Computed values

Ti5Si4 (space group P41212, No. 92), (110) facet by r²SCAN (remark: on (110), next to Si and Ti) -> r2SCAN dissociative adsorption energy of H2 (adjacent fragments) -1.40 eV